Simulation summary

| crystal | space group | theory | result |
|---|---|---|---|
| AlIn3O4 | #38 | HSE06 | cell volume 267.3 Å³; number of atoms in the cell 16; volume per atom 16.71 Å³ |
| YPd4Ge | #51 | r2SCAN | unit cell volume 207.0 Å³; number of atoms in the cell 12 |
| Nb2Mo2Se5Te3 | #6 | PBE+D3(BJ) | cell volume 264.9 Å³; number of atoms in the cell 12; volume per atom 22.08 Å³ |
| CsAs2F7 | #13 | PBEsol | unit-cell volume (Z = 2) 398.8 Å³; volume per atom 19.94 Å³ |